Computed values

[HSE06 hybrid DFT] TaCsAs2O8 [No. 12], -1% biaxial strain in the (010) plane: longest distance from As to its first shell of neighbours = 1.706 Å, strain normal to the (010) plane = 0.315 %
[r2SCAN meta-GGA] Ga3InN3As [No. 8], +2% biaxial strain in the (010) plane: longest distance from As to its first shell of neighbours = 2.570 Å, strain normal to the (010) plane = -1.261 %